According to PET-OMat-S (machine-learned potential), GdTlSe2 (space group R-3m) has a formation energy from the elements of -1.41 eV/atom.

At the GGA-PBEsol level, InAlPAs (space group Cm) shows a volume of 24.0 A^3/atom.

At the HSE level, ScN (space group P4_2/mnm) (on the lattice of GaN) shows a calculated electronic band gap of 2.79 eV. In experiments on unstrained ScN (Fm-3m), the band gap is 0.9 eV.

At the r2SCAN+rVV10 level, I41/amd Sn(100) on R-3m Sb2Te3(0001) shows a shortest interatomic distance across the interface of 3.27 Å and a dipole-induced potential shift at the interface of -0.217 eV.

According to PET-OMat-S+D3(BJ) (machine-learned potential), SbOF (space group P2_1) has a frequency of the lowest Γ-point optical mode (negative values denote imaginary frequencies) of 91.76 cm⁻¹.

At the r2SCAN with HSE06 band edges level, V_Ca in CaZn2As2 (space group P-3m1) (in the growth that favours it most) shows a formation energy at the VBM for charge state 0 of 0.99 eV, a formation energy at the VBM for charge state -1 of 1.01 eV and a formation energy at the VBM for charge state -2 of 1.07 eV.

At the r2SCAN+rVV10 level, Sc2TeSe2 (space group Immm) (at 600 K) shows a lattice thermal conductivity κL of an individual 100 nm crystallite along the a axis of 2.4 W m⁻¹ K⁻¹, a grain-interior phonon thermal conductivity parallel to b at 100 nm grain size of 2.8 W m⁻¹ K⁻¹ and a lattice thermal conductivity along the c axis within a single 100 nm grain of 1.4 W m⁻¹ K⁻¹.

According to r²SCAN, La2Zn5Sn (space group Cmcm) has a G-modulus of 43.2 GPa, a Young's modulus of 108 GPa, a Poisson's coefficient ν of 0.25, a theoretical density of 6.96 g/cm3, a K of 70.8 GPa and an A^U of 0.22.

At the SevenNet-0 (machine-learned potential) level, Y2ZrO5 (space group Cmcm) shows a shear modulus (VRH average) of 58.84 GPa, a Hill-averaged Young's modulus of 155.0 GPa, a ν_VRH of 0.317, a vL (polycrystal) of 6.629 km/s, a polycrystalline transverse sound velocity of 3.431 km/s and a θD^el of 469.0 K.

At the r²SCAN level, Al2S3(0001) (space group R-3c) shows a surface IP of 7.31 eV.

According to r2SCAN+rVV10, a neutral Pb vacancy (next to 3 S and 2 Te) in Pb6S4SeTe (space group Cm) (36-atom cell, from the pure elements) has a defect formation enthalpy ΔHf of 2.32 eV.

According to DD-RSH-CAM, V_O in baddeleyite-type NbON (remark: further charges may be stable) has a (+2/+1) defect level above the top of the valence band of 2.16 eV, a (+2/+1) defect level below the bottom of the conduction band of 0.66 eV, a (+1/0) defect level above the top of the valence band of 2.43 eV and a (+1/0) defect level below the bottom of the conduction band of 0.40 eV.

According to r²SCAN, Ba4Ga6O12S (space group I-43m) has a volume of 20.0 A^3/atom.

According to r²SCAN, the (11-2) surface of TaVO5 (space group P21/c) (ending in 2 O over half a plane of O and 2 V) has a surface energy per unit area of 0.74 J/m².

At the r2SCAN+rVV10 level, La2Ir (space group P-3m1) shows an average QTAIM atomic volume of La of 34.2 Å3 and an average QTAIM atomic volume of Ir of 35.0 Å3.

According to HSE, Rh7Ag (space group Fm-3m) (+1.2% biaxial strain in the (001) plane) has a calculated electronic band gap of 0.00 eV.

According to r2SCAN with HSE06 band edges, V_S in Ag3PS4 (space group Pmn2_1) (site 4b at 0.22 0.66 0.57) (remark: further charges may be stable) has a number of unpaired electrons per defect of charge +2 of 0.00, a number of unpaired electrons per defect of charge +1 of 1 and a number of unpaired electrons per defect of charge 0 of 0.00.

According to r²SCAN, FePt2Al4 (space group R-3m) has an elastic tensor component C11 of 254 GPa, an elastic tensor component C12 of 114 GPa, an elastic tensor component C13 of 99.2 GPa, an elastic tensor component C33 of 266 GPa, an elastic tensor component C44 of 67.6 GPa and an elastic tensor component C14 of -7.5 GPa.

According to r²SCAN, CoPt4 (space group I4/mmm) has a mean imaginary dielectric constant ε₂ due to interband transitions at wavelengths of 800 to 2500 nm of 55.

According to r²SCAN, CaSnF6 (space group Fm-3m) has a magnetic moment of 0.00 μ_B/atom.

According to r2SCAN+rVV10, amorphous As24Sb24Te29Se23 (remark: a learned potential made the glass; this method failed its lab check; its conductivities tend to be low) has a thermal conductivity (Allen-Feldman, 600 K) of 0.149 W m⁻¹ K⁻¹.

At the r²SCAN level, BaMg3(CO3)4 (space group R32) (at 300 K) shows a lattice thermal conductivity along the a axis of 2.7 W m⁻¹ K⁻¹, a b-axis lattice thermal conductivity of 2.7 W m⁻¹ K⁻¹ and a κL,c of 2.4 W m⁻¹ K⁻¹.

At the r²SCAN level, Ti2PdCu2Zn2 (space group R-3m) shows an absolute value of the nuclear quadrupole coupling constant of palladium of 11.0 MHz, a frequency of the uppermost Pd NQR line of 3.18 MHz, a principal component of the electric field gradient at the copper site of 1.14 ×10²¹ V/m², an asymmetry parameter η of the Cu EFG tensor of 0.04, an absolute value of the nuclear quadrupole coupling constant of copper of 6.06 MHz and a frequency of the uppermost Cu NQR line of 3.03 MHz.

According to r²SCAN, a random substitutional alloy of Cu0.508Ir0.492 (space group Fm-3m) has a volume of 13.1 A^3/atom.

According to r²SCAN, Au_Ni in ScNi4Ga (space group F-43m) (1 in 16) has an a-axis length of 6.774 Å, a ⟨dNN⟩ (dopant site, 6-fold coordination) of 2.505 Å and a change in cell volume per atom of 3.206 %.

According to r²SCAN, Mg2AlSbO6 (space group R3) has a max. EO coefficient rij of 1.26 pm/V, a largest EO figure of merit n³r of 7.84 pm/V and a highest n³r normalized by the relative permittivity in the field direction of 0.67 pm/V.

According to r²SCAN, Ba3Ag4Zn2 (space group C2/m) has an elastic tensor component C11 of 47.4 GPa, an elastic tensor component C12 of 30.6 GPa, an elastic tensor component C13 of 25.1 GPa, an elastic tensor component C22 of 58.6 GPa, an elastic tensor component C23 of 31.5 GPa and an elastic tensor component C33 of 50.1 GPa.

At the r²SCAN level, RbLiBaF4 (space group Cmcm) shows an average QTAIM atomic volume of Rb of 22.9 Å3, an average QTAIM atomic volume of Li of 3.0 Å3, an average QTAIM atomic volume of Ba of 23.7 Å3 and an average QTAIM atomic volume of F of 15.1 Å3.

At the revTPSS level, Ru2NiAl (space group Fm-3m) (-0.5% biaxial strain in the (001) plane) shows a DOS near EF (about ±0.2 eV) of 1.124 states/eV per atom and a Fermi-surface average of vF of 2.739 10⁵ m/s.

At the r²SCAN level, Y3CuSn3 (space group C2/m) shows a calculated fundamental gap including spin–orbit effects of 0.00 eV.

At the r2SCAN+rVV10 level, Cs3NpPu3Te8 (space group R-3m) shows a 5f-projected electron count per Pu site in the occupied bands of 5.3, a normalized first moment of the occupied Pu 5f projected density of states about the VBM of -0.76 eV, a 5s-projected electron count per Te site in the occupied bands of 1.7, a normalized first moment of the occupied Te 5s projected density of states about the VBM of -10.39 eV, a 5p-projected electron count per Te site in the occupied bands of 4.5 and a normalized first moment of the occupied Te 5p projected density of states about the VBM of -1.89 eV.

At the r2SCAN+rVV10 level, Pm-3m TaIr3(111) on R-3c Al2O3(0001) (remark: this method failed a lab check: work of separation) shows a separation work of 1.97 J/m².